Ca3Pd2Ga3Ge in P-62m / r2SCAN meta-GGA / permittivity at 633 nm (ε1) -0.35 / permittivity at 633 nm (ε2) 17
NiAs-type beryllium telluride / r2SCAN meta-GGA / width of the hyperbolic range of photon energy 0.00 eV / chroma C* 15 / lightness L* 79 / redness a* -11 / yellowness b* 11 / least plasma energy over polarisations 2.10 eV
tetragonal MnCoCuO4 in P4122, No. 91 / r2SCAN with spin–orbit coupling / spin magnetisation 0.51 T
monoclinic TlP2IO8 in C2/m, No. 12 / HSE06 hybrid DFT / calculated least direct gap 3.61 eV / calculated band gap with spin-orbit coupling 3.25 eV / calculated least direct gap with spin-orbit coupling 3.27 eV
ZrCoAs in F-43m / HSE06 hybrid DFT / calculated band gap 1.85 eV
γ-titanium aluminide, substitutional Na on the Ti site, sublattice concentration 1/16 / r2SCAN meta-GGA / substitution energy 2.30 eV
monoclinic C9H6CrO3 (benzene chromium tricarbonyl) in P21/m, No. 11, substitutional F on the O site, Wyckoff position 4f (0.43, 0.06, 0.28) / r2SCAN+rVV10 with HSE06 band edges / zero phonon line (electron capture at charge +1) 2.63 eV / relaxation energy (electron capture at charge +1) 1.02 eV / mean phonon energy (electron capture at charge +1) 85 meV / emission peak if radiative (electron capture at charge +1) 1.61 eV / emission width at 300 K (electron capture at charge +1) 0.72 eV
tetragonal CdLa5Si2 in I4/mcm, No. 140 / r2SCAN meta-GGA / field gradient Vzz (Cd) -0.63 ×10²¹ V/m² / field gradient's asymmetry (Cd) 0.00 / field gradient Vzz (Si) 2.57 ×10²¹ V/m² / field gradient's asymmetry (Si) 0.19
rhombohedral Ag2Mg7Ca3 in R-3m, No. 166 / r2SCAN meta-GGA / electrons per atom (filled shells, Ag 4d) 9.9 / band centre from the Fermi level (filled shells, Ag 4d) -5.20 eV
hexagonal RhAu in P-6m2, No. 187, at the lattice parameters of IrRh / r2SCAN meta-GGA (remark: doubtful) / mean Fermi velocity 3.631 10⁵ m/s
orthorhombic GaAu in Pnma, No. 62 / r2SCAN meta-GGA / resistivity times mean free path along worst axis 19.1 ×10⁻¹⁶ Ω m²
orthorhombic Be2CsPH2 in Cmcm, No. 63 / r2SCAN meta-GGA / energy above hull 0.0 meV/atom / cohesive energy 3.17 eV/atom / density 2.86 g/cm³